Computed values

Crystal & Space group & Functional & Mean distance from Si to its 3 nearest neighbours [Å] \\
\hline
monoclinic BiMg$_2$P$_3$Si$_2$ & C2, #5 & r2SCAN meta-GGA & 2.272 \\